Simulation summary

Crystal & Space group & Case & Theory & Result \\
\hline
Li2O4SbTl & I-42m & - & HISS+SOC & minimum optical phonon frequency ω_min at the Γ point (imaginary modes negative) 70.04 1/cm \\
F2O6P2Te & P-3 & +1% (0001) biaxial strain, out-of-plane dimension fixed & HSE06+D3 & minimum optical phonon frequency ω_min at the Γ point (imaginary modes negative) 33.36 1/cm \\
ordered Mg0.25Cd0.75Se0.25Te0.75 & R3m & - & GAM & minimum optical phonon frequency ω_min at the Γ point (imaginary modes negative) 23.88 1/cm \\
Ba2CaAl2As4 & C2/m & - & DFT-PBEsol & minimum optical phonon frequency ω_min at the Γ point (imaginary modes negative) 54.79 1/cm; lattice thermal conductivity at room temperature, averaged over x, y and z 2.352 W m⁻¹ K⁻¹; Tr(κ_L)/3 at room temperature with zero isotopic mass variance 2.360 W m⁻¹ K⁻¹ \\